First-principles data

CdRh<sub>3</sub>B (space group Pm-3m, cubic)
functional: r²SCAN
unit cell volume (5 atoms): 69.30 Å³

Y6RuRh5 (space group Cmmm)
functional: r²SCAN
unit cell volume: 476.3 Å³
number of formula units Z: 2
volume per atom: 19.84 Å³

AsF<sub>3</sub> (space group Ama2, orthorhombic)
functional: HSE06+D3
unit cell volume: 274.1 Å³
number of atoms in the cell: 16
volume per atom: 17.13 Å³

NbTaLi<sub>2</sub>O<sub>6</sub> (space group R3, rhombohedral)
functional: PET-OMat-S (machine-learned potential)
unit cell volume (hexagonal axes, 30 atoms): 328.1 Å³

CuCoFe (space group P3m1, trigonal)
functional: EAM (force field)
unit cell volume: 34.66 Å³
number of atoms in the cell: 3
volume per atom: 11.55 Å³

Cr<sub>4</sub>TaHf (space group F-43m, cubic)
functional: PBEsol
unit cell volume: 332.6 Å³
number of atoms in the cell: 24

Cu3Au-type PbPt<sub>3</sub>
functional: mBEEF
unit cell volume: 66.08 Å³
number of atoms in the cell: 4

Sn<sub>2</sub>BaN<sub>2</sub> (space group R-3m, rhombohedral)
functional: SevenNet-l3i5+D3(BJ) (machine-learned potential)
unit cell volume (hexagonal axes, 15 atoms): 283.6 Å³

PbSc2S4 (space group Pnma)
functional: r²SCAN
unit cell volume (Z = 4): 607.3 Å³

Al<sub>6</sub>AgCuTi<sub>4</sub> (space group C2/m, monoclinic)
functional: SOGGA
unit cell volume (Z = 2): 366.2 Å³
volume per atom: 15.26 Å³

NbP<sub>2</sub>Se<sub>6</sub> (space group P1, triclinic)
functional: r2SCAN+rVV10
unit cell volume (9 atoms): 231.0 Å³
volume per atom: 25.67 Å³

CsIO<sub>3</sub> (space group Pmn2<sub>1</sub>, orthorhombic)
functional: r²SCAN
unit cell volume: 206.1 Å³
number of atoms in the cell: 10
volume per atom: 20.61 Å³

Al<sub>2</sub>Ga<sub>2</sub>In<sub>2</sub>AsN<sub>5</sub> (space group C2, monoclinic)
functional: PET-MAD-S 1.6 (machine-learned potential)
unit cell volume: 666.4 Å³
number of atoms in the cell: 48

BaHfPb2O6 (space group P4mm)
functional: HSE06
unit cell volume (10 atoms): 148.4 Å³

GaCo<sub>2</sub>Zr<sub>2</sub> (space group P4/mbm, tetragonal)
functional: r²SCAN
unit cell volume (10 atoms): 162.6 Å³
volume per atom: 16.26 Å³

Bi<sub>2</sub>Pb<sub>2</sub>Pd<sub>5</sub>CoSe<sub>4</sub> (space group Cm, monoclinic)
functional: r²SCAN
unit cell volume: 614.9 Å³
number of formula units Z: 2

BiCuSr<sub>2</sub> (space group Fm-3m, cubic)
functional: HSE06
unit cell volume: 508.9 Å³
number of atoms in the cell: 16

CoNaBr<sub>3</sub> (space group Ama2, orthorhombic)
functional: r2SCAN+U+rVV10
unit cell volume (Z = 4): 606.8 Å³

tetragonal BiOCl
functional: r²SCAN
unit cell volume (Z = 2): 115.0 Å³
volume per atom: 19.16 Å³

Co<sub>2</sub>NiTe<sub>4</sub> (space group Fd-3m, cubic)
functional: PBEsol
unit cell volume: 1135 Å³
number of formula units Z: 8

Ru3Ir5 (space group Pmm2)
functional: r²SCAN
unit cell volume (8 atoms): 111.7 Å³

In5Ga3Se6S2 (space group P3m1)
functional: PBE+D3(BJ)
unit cell volume: 428.5 Å³
number of formula units Z: 1
volume per atom: 26.78 Å³

Rh<sub>4</sub>TiHf<sub>3</sub>P<sub>4</sub> (space group P-43m, cubic)
functional: r²SCAN
unit cell volume (12 atoms): 203.4 Å³

Sn<sub>2</sub>SrTe<sub>3</sub> (space group P-3m1, trigonal)
functional: r²SCAN
unit cell volume: 207.0 Å³
number of atoms in the cell: 6
volume per atom: 34.49 Å³